Crystal, Symmetry, Method, Result
MnCu2GeSe3Te, Cm, HSEsol, unit cell volume (16 atoms) 370.9 Å³; volume per atom 23.18 Å³
lanthanum metaborate (LaB3O6), Cc, HSE06, volume of the conventional unit cell (Z = 4) 347.2 Å³; volume per atom 8.680 Å³
VHf2N3, P2/m, PBEsol, unit-cell volume (Z = 2) 127.2 Å³; volume per atom 10.60 Å³
PbW3Ta2, Cmmm, r²SCAN, volume of the conventional unit cell 211.2 Å³; number of atoms in the cell 12; volume per atom 17.60 Å³
In2ZnTi2Zr, I4/mmm, HSE06, volume of the conventional unit cell (24 atoms) 450.0 Å³
Hf4TiGa3, I4/mcm, PBE, volume of the conventional unit cell 603.5 Å³; number of formula units Z 4
Cs2Te3, Cmc21, r²SCAN+rVV10, unit cell volume (Z = 4) 892.0 Å³
TiTaC, Pmmn, PBEsol, unit cell volume (Z = 2) 78.87 Å³
Tb2CoGe2, C2/m, r²SCAN, unit cell volume 399.0 Å³; number of atoms in the cell 20; volume per atom 19.95 Å³
orthorhombic PtSi, Pnma, PBE, unit-cell volume 123.1 Å³; number of atoms in the cell 8; volume per atom 15.39 Å³
LiCs3F4, C2/m, r²SCAN, unit cell volume 710.4 Å³; number of formula units Z 4
BaCsSb, P63/mmc, r²SCAN+rVV10, cell volume 247.9 Å³; number of formula units Z 2